When Mg2CdNd (Fm-3m) is calculated with HSE12 (remark: doubtful: the run may have ended in a false, metastable or unconverged electronic or spin state; other calculations of this phase find no net moment), the magnetic moment is 4.07 μB/formula unit.
When ScHf7O16 (Fm-3m) is calculated with r²SCAN0, the magnetic moment is 0.00 μB/formula unit.
We ran rSCAN on Cl6 Li2 Re1 (No. 148) (remark: not the ground state) and found that its magnetic moment is 3.00 μB/formula unit.
We ran r2SCAN on Pd5SnP (P4/mmm) and found that its magnetic moment is 0.00 μB/formula unit.